Simulation summary

r2SCAN+rVV10 gives orthorhombic Na$_{2}$MoO$_{4}$ (sodium molybdate) [#62] a unit-cell volume (Z = 4) of 416.6 Å³.

PBEsol gives Ta2WCN2 [Amm2] a unit-cell volume (12 atoms) of 126.5 Å³ and a volume per atom of 10.54 Å³.

PBEsol predicts that CdGePBi [I212121] has a unit-cell volume (Z = 4) of 437.2 Å³ and a volume per atom of 27.33 Å³.

LDA gives Sc4MgAg [P4/mmm] (remark: doubtful: it relaxed to a cell whose proportions differ from the given one's by over 8%) a unit-cell volume of 127.0 Å³, a number of atoms in the cell of 6 and a volume per atom of 21.16 Å³.

r²SCAN predicts that orthorhombic RbCuF$_{4}$ [#59] has a unit-cell volume of 344.2 Å³ and a number of atoms in the cell of 24.

r²SCAN predicts that triclinic magnesium pyrovanadate has a unit-cell volume of 265.3 Å³ and a number of formula units Z of 2.

LDA gives monoclinic Cd$_{3}$ZnS$_{3}$Te [#6] a unit-cell volume of 200.0 Å³, a number of atoms in the cell of 8 and a volume per atom of 25.00 Å³.

PBEsol predicts that tetragonal TaTi$_{2}$Mo$_{5}$ [#139] has a unit-cell volume (16 atoms) of 248.5 Å³.

PBEsol gives Pb2HfNbO6 [R3m] a unit-cell volume (hexagonal axes, Z = 3) of 410.3 Å³.

PBEsol predicts that orthorhombic NbPtSi [#62] has a unit-cell volume of 179.6 Å³ and a number of atoms in the cell of 12.

MACE-MPA-0 (machine-learned potential) predicts that tetragonal Ti$_{2}$ZnAl [#139] has a unit-cell volume of 126.8 Å³ and a number of atoms in the cell of 8.

HSE06 gives Al2CO [I-42d] a unit-cell volume of 178.1 Å³ and a number of formula units Z of 4.